DFT results

r2SCAN gives Sc3HfAg4 (P4/mmm) a unit-cell volume of 158.5 Å³ and a number of atoms in the cell of 8. r2SCAN predicts that As1 S2 (C2/m) has a unit-cell volume (24 atoms) of 552.7 Å³ and a volume per atom of 23.03 Å³. AM05 predicts that B1 KI has a unit-cell volume (Z = 4) of 365.2 Å³. r2SCAN+rVV10 predicts that Pb2MgTeO6 (Fm-3m) has a unit-cell volume of 503.6 Å³ and a number of formula units Z of 4.